Simulation summary

Compound, Space group, Case, Functional, Remark, "Mean lattice thermal conductivity at 300 K by the Boltzmann equation in r2SCAN+U, with one element's mass changed [W/(m K)]", "Lattice thermal conductivity in its best direction at 300 K by the Boltzmann equation in r2SCAN+U, with one element's mass changed [W/(m K)]", "Lattice thermal conductivity in its worst direction at 300 K by the Boltzmann equation in r2SCAN+U, with one element's mass changed [W/(m K)]", "Ratio of the best direction's lattice thermal conductivity to the worst's at 300 K by the Boltzmann equation in r2SCAN+U, with one element's mass changed", "Mean lattice thermal conductivity with one isotope of each element at 300 K by the Boltzmann equation in r2SCAN+U, with one element's mass changed [W/(m K)]", "Lattice thermal conductivity along a at 300 K by the Boltzmann equation in r2SCAN+U, with one element's mass changed [W/(m K)]"
Ni2GeO4, Fd-3m, "temperature: 300, grain: 20, mass of: Ge, mass: 28.1", "Boltzmann equation in r²SCAN+U, with Ge's mass set to 28.1", without scattering by spins, 33.82, 33.82, 33.82, 1.00, 34.76, 33.82